crystal & symmetry & system & functional & remark & result \\
\hline
Ca2AlNS2 & Cmc21 & - & mTASK & - & calculated band gap 4.8 eV \\
Sc$_4$Fe$_3$Co & P4/nmm, no. 129 & - & r²SCAN & - & volume 17 Å³/atom \\
In$_3$Se$_2$S$_2$ & C2/m, no. 12 & - & r²SCAN with the coupling to phonons & - & Sommerfeld coefficient γ in r2SCAN, with any correction for spin-orbit coupling 4.75 mJ/(mol K²) \\
BeZnS2 & P3m1 & -3% uniaxial strain along [1-100] & MACE-MPA-0 (machine-learned potential) & - & volume 17 Å³/atom \\
CoPtTeO$_6$ & P4$_2$nm, no. 102 & - & r²SCAN+U & - & hole mass (in the ab plane) 15 m_e; hole mass (along c) 6.7 m_e \\
CaCuAl$_4$ & Cmcm, no. 63 & - & r²SCAN & - & phonon-limited resistivity at 300 K along the best direction in r2SCAN 10.37 μΩ cm \\
Bi$_2$MgF$_{12}$ & P$\bar{1}$, no. 2 & at a temperature of 300 K & r²SCAN+rVV10 & - & cubic forces at classical thermal displacements percent of harmonic 19; four phonon percent of heat carrying phonons scattering 14; tunnelling percent of conductivity 18 \\
Sc$_3$RhSi$_3$ & C2/m, no. 12 & - & r²SCAN & - & absorption of a small sphere in water (400 to 700 nm) 14 μm²/μm³; absorption of a small sphere in water (700 to 1350 nm) 7.1 μm²/μm³ \\
Hf$_5$CuSb$_3$ & P6$_3$/mcm, no. 193 & - & r²SCAN & - & bulk modulus 133 GPa \\
La$_5$Ru$_{19}$P$_{12}$(10$\bar{1}$0) surface & P$\bar{6}$2m, no. 189 & Ru termination above P & r²SCAN & - & work function 3.9 eV \\
LaYNpO$_6$ & P$\bar{3}$1c, no. 163 & - & r²SCAN shifted to the HSE06 gap & - & refractive index at 589 nm (across c) 2.09; refractive index at 589 nm (along c) 1.96 \\
fcc copper (111) covered by tetragonal Ti$_5$Te$_4$ (110) & - & - & r²SCAN+rVV10 & - & work of separation 1.52 J/m²; shortest distance across 2.50 Å; contact potential -1.22 eV \\
CeB$_2$ & P6/mmm, no. 191 & - & r²SCAN & - & energy of formation -0.5 eV/atom \\
NbFe6Ge6 & P6/mmm & - & r²SCAN & - & plasma frequency 2.32 eV; rms Fermi velocity 2.28 ×10⁵ m/s; resistivity times mean free path 24.2 ×10⁻¹⁶ Ω m²; lowest plasma frequency 2.04 eV; highest plasma frequency 2.79 eV; resistivity times mean free path along best axis 20.9 ×10⁻¹⁶ Ω m² \\
AgGa$_2$Ge & P4/mmm, no. 123 & - & WC & doubtful & mean Fermi velocity 11.45 10⁵ m/s \\
C$_{10}$H$_{14}$ClNO$_3$ & P2$_1$, no. 4 & - & r²SCAN+rVV10 & - & volume 9 Å³/atom \\
GaAsSiTe & P3m1, no. 156 & - & rev-vdW-DF2 & - & energy of formation -0.1 eV/atom \\
UCu$_2$Sr$_2$S$_5$ & C2/m & - & r²SCAN & - & magnetisation 0.11 T \\
CoNi$_2$Rh & Ama2, no. 40 & - & r²SCAN & - & shear modulus 84.5 GPa; Young's modulus 226 GPa; Poisson ratio 0.34; density 10 g/cm³; hydrostatic bulk modulus 228 GPa; universal anisotropy index 0.25 \\
Y7AsP5 & Cmcm & - & r²SCAN & - & band centre from the Fermi level (filled shells, P 3p) -3.06 eV \\
Cs2PdPt3O6 & R-3m & - & r²SCAN & - & nearest neighbours (Pt–O) 2.04 Å; nearest neighbours (Pd–O) 2.06 Å; nearest neighbours (Cs–O) 3.11 Å \\
ScZr$_4$N$_5$ & I4/m, no. 87 & - & phonons alone in r²SCAN, at 300 K & - & mean free path of electrons at 300 K in r2SCAN, with any correction for spin-orbit coupling 6.1 nm; phonon-limited resistivity at 300 K in r2SCAN, with any correction for spin-orbit coupling 15.19 μΩ cm \\
LiTlCuBr4 & P-1 & - & r²SCAN+U+rVV10 & - & mean Bader basin volume (Li) 3.9 Å³; mean Bader basin volume (Tl) 31.7 Å³; mean Bader basin volume (Cu) 13.7 Å³; mean Bader basin volume (Br) 36.3 Å³ \\
BaSrMnS$_3$ & Pnma, no. 62 & - & r²SCAN+rVV10 & - & vibrational free energy (50 K) 31 meV/atom; vibrational free energy (100 K) 27 meV/atom; vibrational free energy (200 K) 7 meV/atom; vibrational free energy (298 K) -23 meV/atom; vibrational free energy (600 K) -159 meV/atom; vibrational free energy (1000 K) -398 meV/atom \\